Calculated properties

Formula	Symmetry	Functional	Result	experiment
rhombohedral Cs6ZnBr8	R-3	r2SCAN+rVV10	energy above the convex hull 91 meV/atom; cohesive energy (E_coh) 3.01 eV per atom; mass per unit volume 4.16 g/cm^3	-
monoclinic C32H32N2O4Zn	C2	r2SCAN+rVV10	energy above the convex hull 184 meV/atom; cohesive energy (E_coh) 4.98 eV per atom; mass per unit volume 1.48 g/cm^3	-
monoclinic K2TlMoCl8	P2/m	r2SCAN+U+rVV10	energy above the convex hull 63 meV/atom; mass per unit volume 3.21 g/cm^3; formation enthalpy with spin-orbit coupling -1.432 eV per atom	-
RbNi2S3	R-3m	r²SCAN	energy above the convex hull 13 meV/atom; cohesive energy (E_coh) 3.91 eV per atom; mass per unit volume 3.88 g/cm^3	-
monoclinic NiPtCm2O6	P2_1/c	r2SCAN+U	energy above the convex hull 0.0 meV/atom; mass per unit volume 11.6 g/cm^3; total moment μ_tot 2 μB per formula unit; formation enthalpy with spin-orbit coupling -2.332 eV per atom	-
monoclinic Te3Cl2	P2_1/c	r2SCAN+rVV10	energy above the convex hull 0.0 meV/atom; cohesive energy (E_coh) 2.45 eV per atom; mass per unit volume 4.88 g/cm^3; formation enthalpy with spin-orbit coupling -0.421 eV per atom	density 4.9 g/cm³ (single crystal, observed density, direct density measurement), formation enthalpy -154 kJ/mol (298 K, e.m.f. of galvanic cells)
monoclinic CaFeF5	P2_1/c	r2SCAN+U	energy above the convex hull 15 meV/atom; mass per unit volume 3.19 g/cm^3	density 3.22 g/cm³
Li2ZrN2	P-3m1	r²SCAN	energy above the convex hull 0.0 meV/atom; cohesive energy (E_coh) 5.00 eV per atom; mass per unit volume 4.37 g/cm^3	-